Computed values

Task: estimate the DFT-r2SCAN result for HfZrCoCu in Amm2.
Answer: unscreened plasma frequency 2.66 eV, root-mean-square Fermi velocity 2.73 ×10⁵ m/s, electrical resistivity times electron MFP 20.5 ×10⁻¹⁶ Ω m², ω_p,min 2.45 eV, maximum plasma frequency 2.80 eV and ρλ product along the best axis 18.8 ×10⁻¹⁶ Ω m²

Q: What does DFT-r2SCAN give for Ag3Au13 in Amm2?
A: The unscreened plasma frequency is 7.89 eV, the root-mean-square Fermi velocity is 12.5 ×10⁵ m/s, the electrical resistivity times electron MFP is 10.2 ×10⁻¹⁶ Ω m², the ω_p,min is 7.70 eV, the maximum plasma frequency is 8.04 eV and the ρλ product along the best axis is 9.83 ×10⁻¹⁶ Ω m².

Q: What does DFT-r2SCAN give for La2RhPd3Sn4 in P-4m2?
A: The unscreened plasma frequency is 4.07 eV, the root-mean-square Fermi velocity is 4.81 ×10⁵ m/s, the electrical resistivity times electron MFP is 15.2 ×10⁻¹⁶ Ω m², the ω_p,min is 2.86 eV, the maximum plasma frequency is 4.55 eV and the ρλ product along the best axis is 11.9 ×10⁻¹⁶ Ω m².

Task: estimate the DFT-r2SCAN result for Ca4Ag2ZnIn in R-3m.
Answer: unscreened plasma frequency 4.50 eV, root-mean-square Fermi velocity 6.49 ×10⁵ m/s, electrical resistivity times electron MFP 17.3 ×10⁻¹⁶ Ω m², ω_p,min 4.37 eV, maximum plasma frequency 4.75 eV and ρλ product along the best axis 16.4 ×10⁻¹⁶ Ω m²

Q: What does DFT-r2SCAN give for Y2MgCo2 in Immm?
A: The unscreened plasma frequency is 1.96 eV, the root-mean-square Fermi velocity is 2.36 ×10⁵ m/s, the electrical resistivity times electron MFP is 33.9 ×10⁻¹⁶ Ω m², the ω_p,min is 1.63 eV, the maximum plasma frequency is 2.25 eV and the ρλ product along the best axis is 28.2 ×10⁻¹⁶ Ω m².

Q: What does DFT-r2SCAN give for YPd5Ag2 in I4/mmm?
A: The unscreened plasma frequency is 3.94 eV, the root-mean-square Fermi velocity is 5.32 ×10⁵ m/s, the electrical resistivity times electron MFP is 19.8 ×10⁻¹⁶ Ω m², the ω_p,min is 3.80 eV, the maximum plasma frequency is 4.02 eV and the ρλ product along the best axis is 19.1 ×10⁻¹⁶ Ω m².

Task: estimate the DFT-r2SCAN result for CoZnGe in P4/nmm.
Answer: unscreened plasma frequency 4.85 eV, root-mean-square Fermi velocity 5.38 ×10⁵ m/s, electrical resistivity times electron MFP 11.8 ×10⁻¹⁶ Ω m², ω_p,min 4.81 eV, maximum plasma frequency 4.87 eV and ρλ product along the best axis 11.3 ×10⁻¹⁶ Ω m²

Task: estimate the DFT-r2SCAN result for Ti2NiP2 in P63/mmc.
Answer: unscreened plasma frequency 2.22 eV, root-mean-square Fermi velocity 2.86 ×10⁵ m/s, electrical resistivity times electron MFP 35.3 ×10⁻¹⁶ Ω m², ω_p,min 2.18 eV, maximum plasma frequency 2.31 eV and ρλ product along the best axis 35.1 ×10⁻¹⁶ Ω m²

Q: What does DFT-r2SCAN give for Sc5RuGa4 in P4/mmm?
A: The unscreened plasma frequency is 3.31 eV, the root-mean-square Fermi velocity is 4.51 ×10⁵ m/s, the electrical resistivity times electron MFP is 22.7 ×10⁻¹⁶ Ω m², the ω_p,min is 3.04 eV, the maximum plasma frequency is 3.44 eV and the ρλ product along the best axis is 22.2 ×10⁻¹⁶ Ω m².

Q: What does DFT-r2SCAN give for V6RhIr in Pm-3?
A: The unscreened plasma frequency is 3.88 eV, the root-mean-square Fermi velocity is 4.14 ×10⁵ m/s and the electrical resistivity times electron MFP is 13.8 ×10⁻¹⁶ Ω m².

Q: What does DFT-r2SCAN give for MgIn4 in C2?
A: The unscreened plasma frequency is 6.25 eV, the root-mean-square Fermi velocity is 9.56 ×10⁵ m/s, the electrical resistivity times electron MFP is 12.7 ×10⁻¹⁶ Ω m², the ω_p,min is 5.63 eV, the maximum plasma frequency is 6.85 eV and the ρλ product along the best axis is 11.0 ×10⁻¹⁶ Ω m².

Q: What does r2SCAN+rVV10 give for BaAu2BiAs in P21/m?
A: The unscreened plasma frequency is 3.84 eV, the root-mean-square Fermi velocity is 7.67 ×10⁵ m/s, the electrical resistivity times electron MFP is 27.2 ×10⁻¹⁶ Ω m², the ω_p,min is 2.02 eV, the maximum plasma frequency is 4.62 eV and the ρλ product along the best axis is 18.3 ×10⁻¹⁶ Ω m².

Q: What does DFT-r2SCAN give for AlZr4S8 in F-43m?
A: The unscreened plasma frequency is 1.77 eV, the root-mean-square Fermi velocity is 3.00 ×10⁵ m/s and the electrical resistivity times electron MFP is 51.7 ×10⁻¹⁶ Ω m².

Q: What does DFT-r2SCAN give for Sc3PdAg2 in P4/mmm?
A: The unscreened plasma frequency is 5.12 eV, the root-mean-square Fermi velocity is 5.17 ×10⁵ m/s, the electrical resistivity times electron MFP is 10.2 ×10⁻¹⁶ Ω m², the ω_p,min is 4.37 eV, the maximum plasma frequency is 5.46 eV and the ρλ product along the best axis is 9.41 ×10⁻¹⁶ Ω m².

Task: estimate the DFT-r2SCAN result for Ti8MoSi2 in C2/m.
Answer: unscreened plasma frequency 2.31 eV, root-mean-square Fermi velocity 2.04 ×10⁵ m/s, electrical resistivity times electron MFP 20.1 ×10⁻¹⁶ Ω m², ω_p,min 1.91 eV, maximum plasma frequency 2.88 eV and ρλ product along the best axis 13.7 ×10⁻¹⁶ Ω m²

Q: What does DFT-r2SCAN give for MnPtAuZn in P4mm?
A: The unscreened plasma frequency is 4.25 eV, the root-mean-square Fermi velocity is 6.34 ×10⁵ m/s, the electrical resistivity times electron MFP is 18.8 ×10⁻¹⁶ Ω m², the ω_p,min is 3.90 eV, the maximum plasma frequency is 4.42 eV and the ρλ product along the best axis is 17.7 ×10⁻¹⁶ Ω m².

Q: What does DFT-r2SCAN give for Y4ScZn in P4/mmm?
A: The unscreened plasma frequency is 2.51 eV, the root-mean-square Fermi velocity is 2.64 ×10⁵ m/s, the electrical resistivity times electron MFP is 22.2 ×10⁻¹⁶ Ω m², the ω_p,min is 0.72 eV, the maximum plasma frequency is 3.04 eV and the ρλ product along the best axis is 15.3 ×10⁻¹⁶ Ω m².

Task: estimate the DFT-r2SCAN result for Ca2Cu4GeSi3 in P-4m2.
Answer: unscreened plasma frequency 5.90 eV, root-mean-square Fermi velocity 8.13 ×10⁵ m/s, electrical resistivity times electron MFP 11.8 ×10⁻¹⁶ Ω m², ω_p,min 5.30 eV, maximum plasma frequency 6.18 eV and ρλ product along the best axis 10.6 ×10⁻¹⁶ Ω m²

Task: estimate the r2SCAN+rVV10 result for La8P3Se4S in R-3m.
Answer: unscreened plasma frequency 3.59 eV, root-mean-square Fermi velocity 5.84 ×10⁵ m/s, electrical resistivity times electron MFP 23.5 ×10⁻¹⁶ Ω m², ω_p,min 3.27 eV, maximum plasma frequency 3.75 eV and ρλ product along the best axis 22.0 ×10⁻¹⁶ Ω m²

Q: What does DFT-r2SCAN give for SrCaAl4 in F-43m?
A: The unscreened plasma frequency is 5.63 eV, the root-mean-square Fermi velocity is 7.96 ×10⁵ m/s and the electrical resistivity times electron MFP is 12.7 ×10⁻¹⁶ Ω m².

Q: What does r2SCAN+rVV10 give for La6C2N in C2/m?
A: The unscreened plasma frequency is 2.54 eV, the root-mean-square Fermi velocity is 3.15 ×10⁵ m/s, the electrical resistivity times electron MFP is 26.2 ×10⁻¹⁶ Ω m², the ω_p,min is 1.94 eV, the maximum plasma frequency is 2.88 eV and the ρλ product along the best axis is 20.6 ×10⁻¹⁶ Ω m².

Q: What does DFT-r2SCAN give for Sc5AlSn3 in P63/mcm?
A: The unscreened plasma frequency is 2.57 eV, the root-mean-square Fermi velocity is 2.52 ×10⁵ m/s, the electrical resistivity times electron MFP is 19.9 ×10⁻¹⁶ Ω m², the ω_p,min is 2.02 eV, the maximum plasma frequency is 3.41 eV and the ρλ product along the best axis is 11.5 ×10⁻¹⁶ Ω m².

Task: estimate the DFT-r2SCAN result for ZrIrSn in P-62m.
Answer: unscreened plasma frequency 2.82 eV, root-mean-square Fermi velocity 6.41 ×10⁵ m/s, electrical resistivity times electron MFP 39.9 ×10⁻¹⁶ Ω m², ω_p,min 0.81 eV, maximum plasma frequency 4.75 eV and ρλ product along the best axis 14.3 ×10⁻¹⁶ Ω m²

Task: estimate the DFT-r2SCAN result for Y8RuAg2 in C2/m.
Answer: unscreened plasma frequency 1.72 eV, root-mean-square Fermi velocity 2.15 ×10⁵ m/s, electrical resistivity times electron MFP 37.3 ×10⁻¹⁶ Ω m², ω_p,min 1.51 eV, maximum plasma frequency 1.93 eV and ρλ product along the best axis 29.0 ×10⁻¹⁶ Ω m²

Q: What does DFT-r2SCAN give for YNiIrGe2 in I-4m2?
A: The unscreened plasma frequency is 3.76 eV, the root-mean-square Fermi velocity is 5.61 ×10⁵ m/s, the electrical resistivity times electron MFP is 20.8 ×10⁻¹⁶ Ω m², the ω_p,min is 3.20 eV, the maximum plasma frequency is 4.67 eV and the ρλ product along the best axis is 14.4 ×10⁻¹⁶ Ω m².

Q: What does DFT-r2SCAN give for SrLaNi2P2 in P-3m1?
A: The unscreened plasma frequency is 3.57 eV, the root-mean-square Fermi velocity is 5.42 ×10⁵ m/s, the electrical resistivity times electron MFP is 21.6 ×10⁻¹⁶ Ω m², the ω_p,min is 0.82 eV, the maximum plasma frequency is 4.33 eV and the ρλ product along the best axis is 14.8 ×10⁻¹⁶ Ω m².

Task: estimate the DFT-r2SCAN result for Hf2Zr6Pd3Ag in P4/mmm.
Answer: unscreened plasma frequency 3.78 eV, root-mean-square Fermi velocity 4.46 ×10⁵ m/s, electrical resistivity times electron MFP 16.8 ×10⁻¹⁶ Ω m², ω_p,min 2.66 eV, maximum plasma frequency 4.23 eV and ρλ product along the best axis 13.3 ×10⁻¹⁶ Ω m²

Q: What does DFT-r2SCAN give for LaC in C2/m?
A: The unscreened plasma frequency is 2.66 eV, the root-mean-square Fermi velocity is 3.68 ×10⁵ m/s, the electrical resistivity times electron MFP is 27.1 ×10⁻¹⁶ Ω m², the ω_p,min is 2.40 eV, the maximum plasma frequency is 3.12 eV and the ρλ product along the best axis is 21.3 ×10⁻¹⁶ Ω m².

Q: What does r2SCAN+rVV10 give for SrNiC in P4/nmm?
A: The unscreened plasma frequency is 3.70 eV, the root-mean-square Fermi velocity is 4.55 ×10⁵ m/s, the electrical resistivity times electron MFP is 16.5 ×10⁻¹⁶ Ω m², the ω_p,min is 1.36 eV, the maximum plasma frequency is 4.43 eV and the ρλ product along the best axis is 11.5 ×10⁻¹⁶ Ω m².

Q: What does r2SCAN+rVV10 give for MnGeAsO in P4/nmm?
A: The unscreened plasma frequency is 2.89 eV, the root-mean-square Fermi velocity is 3.78 ×10⁵ m/s, the electrical resistivity times electron MFP is 22.8 ×10⁻¹⁶ Ω m², the ω_p,min is 0.70 eV, the maximum plasma frequency is 3.51 eV and the ρλ product along the best axis is 15.6 ×10⁻¹⁶ Ω m².

Task: estimate the DFT-r2SCAN result for HfCu4ZnAl2 in R-3m.
Answer: unscreened plasma frequency 5.29 eV, root-mean-square Fermi velocity 6.23 ×10⁵ m/s, electrical resistivity times electron MFP 11.9 ×10⁻¹⁶ Ω m², ω_p,min 4.93 eV, maximum plasma frequency 5.95 eV and ρλ product along the best axis 9.21 ×10⁻¹⁶ Ω m²

Task: estimate the DFT-r2SCAN result for WMoC2 in Imm2.
Answer: unscreened plasma frequency 1.59 eV, root-mean-square Fermi velocity 5.01 ×10⁵ m/s, electrical resistivity times electron MFP 111 ×10⁻¹⁶ Ω m², ω_p,min 1.03 eV, maximum plasma frequency 1.81 eV and ρλ product along the best axis 91.9 ×10⁻¹⁶ Ω m²